Computed values

trigonal RbLiCrO4 in P31c was studied in r2SCAN, where its field gradient Vzz (Rb) equals -3.36 ×10²¹ V/m², its field gradient's asymmetry (Rb) equals 0.00, its quadrupole coupling size (Rb) equals 10.9 MHz, its highest NQR line (Rb) equals 5.43 MHz, its field gradient Vzz (Li) equals 0.032 ×10²¹ V/m² and its field gradient's asymmetry (Li) equals 0.00. Within r2SCAN, tetragonal MgPtCu2 in P4/mmm is found to have a bulk modulus of 147 GPa. The (110) face of A15 Ta3Au (outermost layer Au, subsurface Ta) was studied in r2SCAN, where its work function equals 4.86 eV. Within r2SCAN, tetragonal Hf2TiPd2Al5 in P4/mbm is found to have a colour CIELAB (L*) of 79, a colour CIELAB (a*) of 0.00, a colour CIELAB (b*) of 3 and a colour CIELAB (C*) of 3. orthorhombic ordered Ge0.5Si0.5O2 in Cmmm (+4.5% shear deformation between [001] and [100]) was studied in HSE06, where its calculated band gap equals 5.24 eV. Within r2SCAN, monoclinic AgPd4O8 in C2/m is found to have a net moment of 0.00 μB per atom. Within r2SCAN+SOC, monoclinic chlorine monofluoride (ClF) in P2_1/c is found to have a r2SCAN gap with the coupling of 2.41 eV. tetragonal AgCuCdSiSe4 in I-4 was studied in GW (G0W0 from r2SCAN), where its quasiparticle weight at valence top equals 0.71 and its quasiparticle weight at conduction bottom equals 0.77. hexagonal La3Co2NiSn3 in P-62m was studied in PBEsol, where its lowest optical phonon at the zone centre (negative if imaginary) equals 83.48 cm⁻¹. melt-quenched amorphous Ge44Te12Se44 was studied in r2SCAN+rVV10 (remark: a learned potential made the glass; this method failed its lab check; its conductivities tend to be low), where its Allen-Feldman thermal conductivity at 300 K equals 0.174 W/(m K) and its thermal diffusivity at 300 K equals 0.125 mm²/s. Va_As in xenotime-type holmium arsenate (under the most favorable growth conditions for the defect) was studied in r2SCAN with HSE06 band edges, where its formation energy with Fermi level at valence band top (charge +2) equals 1.61 eV, its formation energy with Fermi level at valence band top (charge +1) equals 3.33 eV, its formation energy with Fermi level at valence band top (charge 0) equals 6.46 eV, its formation energy with Fermi level at valence band top (charge -1) equals 9.87 eV and its formation energy with Fermi level at valence band top (charge -2) equals 13.80 eV. Within r2SCAN+U, cubic Cs4CaMn3F12 in Im-3m is found to have a mean spins with what they induce (Mn) of 5 μB. Within PBEsol, Ni4B3 in C2/c is found to have a phonon energy below which half of the resistivity at 77 K lies of 17 meV. Within r2SCAN+rVV10 with HSE06 band edges, CdSnAs2(110)/cubic CdS(110) (remark: not checked against measurements) is found to have a valence offset (film less substrate) of 1.40 eV and a conduction offset (film less substrate) of -0.52 eV. tetragonal ordered Sc2Zr0.5Ti0.5In3 in I4/mmm was studied in WC (remark: doubtful: it includes the strain energy of another functional's geometry), where its energy of formation equals -0.41 eV per atom. Ba6Au2P in Pnnm was studied in r2SCAN, where its states at the Fermi level per eV per atom of its element (Ba 5d) equals 0.80, its states at the Fermi level per eV per atom of its element (Au 5d) equals 0.021 and its states at the Fermi level per eV per atom of its element (P 3p) equals 0.30. high-pressure clinoenstatite (magnesium metasilicate) (under 2 GPa pressure) was studied in HSE06, where its lowest optical phonon at the zone centre (negative if imaginary) equals 167.6 cm⁻¹. Within HISS, tetragonal La2NiCuC in P4/mmm is found to have a lowest optical phonon at the zone centre (negative if imaginary) of 43.37 cm⁻¹. Within r2SCAN, Nb2Ir3Ru3 in P-3m1 (2 + 2 superlattice) is found to have an energy of formation of -0.41 eV per atom. Within r2SCAN, tetragonal Ba2Mg4InSi3 in P-4m2 is found to have a resistivity times mean free path along worst axis of 210 ×10⁻¹⁶ Ω m². Within r2SCAN, orthorhombic Sc7GeS5 in Cmcm is found to have a net moment of 0.00 μB per atom. RbTaSBr4 in C2 was studied in r2SCAN+rVV10, where its hole mass (along b) equals 1.2 m_e, its hole mass (at 6° from a) equals 4.4 m_e and its hole mass (at 6° from the normal to the ab plane) equals 13 m_e. Interstitial F in V2GaC in P63/mmc was studied in revTPSS, where its binding energy of one added F atom equals 0.99 eV, its volume that one added F atom takes up equals 9.7 Å³ and its change of the cell's net moment with one F atom added equals 0.00 μB. Within PBEsol, trigonal NaInSnF6 in P312 is found to have an elastic constant C13 of 16.13 GPa, an elastic constant C33 of 22.14 GPa, an elastic constant C44 of 9.29 GPa, a Poisson's ratio (Hill average) of 0.344, a longitudinal speed of sound in a polycrystal of 2.963 km/s and a transverse speed of sound in a polycrystal of 1.446 km/s. Within r2SCAN, tetragonal LaRh2Zn2B in P4/mmm is found to have a nearest neighbours (Rh–B) of 2.07 Å, a nearest neighbours (Rh–Zn) of 2.60 Å and a nearest neighbours (La–B) of 2.88 Å. CaMg2WO6 in R3 was studied in r2SCAN, where its hole Frohlich coupling equals 6.58 and its mean longitudinal polar phonon equals 79 meV. Within r2SCAN, hexagonal Mg2RhIn3 in P6_3/mmc is found to have a wavelength (dip in reflectance) of 650 nm and a reflectance (dip in reflectance) of 59 %. Within r2SCAN+U, α-nickel pyrophosphate (temperature: 300 K) is found to have a frequency below which heat is carried (50%) of 64 cm-1 and a frequency below which heat is carried (90%) of 158 cm-1. Within HSE06, orthorhombic BaCeCuTe3 in Cmcm is found to have a calculated band gap of 1.38 eV. Within r2SCAN+rVV10, rhombohedral NaYTe2 in R-3m is found to have a hole mass (in the ab plane) of 0.39 m_e and a hole mass (along c) of 2.3 m_e. monoclinic Pd2Pt3Cu in C2/c was studied in r2SCAN, where its unscreened plasma energy of free electrons equals 4.47 eV, its least unscreened plasma energy over polarisations equals 3.71 eV, its plasmonic quality −ε1/ε2 at 633 nm equals 1.0, its sunlight absorbed by an opaque piece equals 22 %, its daylight through a 10 nm film equals 20 % and its width of hyperbolic range equals 0.00 eV. Within r2SCAN, SmOs4B4 in P42/n is found to have a volume of 12.7 Å³ per atom.